{"formula": "Ca2HfZrN4", "sg": "P2/m", "xc": "r2SCAN shifted to the HSE06 gap", "theoretical onset above band gap [eV]": 0.71, "onset of direct absorption at 10 per μm [eV]": 2.28, "direct absorption at 589 nm [per μm]": 0.68, "efficiency of an ideal solar cell 0.5 μm thick by direct absorption [%]": 12.6}
{"formula": "Ga7AlAs8", "sg": "No. 216", "case": "p-type carriers", "xc": "HSE06+SOC", "Seebeck coefficient at 600 K (doping 1e+18 per cm³) [μV/K]": 552, "Seebeck coefficient at 600 K (doping 1e+19 per cm³) [μV/K]": 356, "Seebeck coefficient at 600 K (doping 1e+20 per cm³) [μV/K]": 182, "Seebeck coefficient at 600 K (doping 1e+21 per cm³) [μV/K]": 76}
{"formula": "C2H5NO2", "sg": "No. 1", "case": "external pressure of 4 GPa", "xc": "r2SCAN+D3(BJ)", "theoretical band gap [eV]": 5.48}
{"formula": "SrY2O4", "sg": "Pnma", "xc": "r2SCAN", "mean on site force constant (Sr) [N/m]": 115, "mean on site force constant (Y) [N/m]": 245, "mean on site force constant (O) [N/m]": 142}
{"formula": "NaH2AsO4·H2O", "sg": "No. 11", "case": "(101) face, top layer a half layer of H, then 2 O, from the bulk band edges", "xc": "r2SCAN+rVV10", "surface electron affinity [eV]": 2.77}
{"formula": "LaPtSi", "sg": "P-6m2", "experimental value": "LaPtSi (tI12, I41md): band gap = 0 eV (a metal, no gap)", "xc": "r2SCAN", "theoretical band gap [eV]": 0.00}
{"formula": "C24H16Cl2Cu2N2O2", "sg": "P-1", "xc": "r2SCAN+rVV10", "elastic constant (C45) [GPa]": -3.7, "elastic constant (C46) [GPa]": -4.2, "elastic constant (C56) [GPa]": 3.1}
{"formula": "La4B3C4", "sg": "P2/m", "xc": "r2SCAN", "states at the Fermi level [per eV per atom]": 0.18}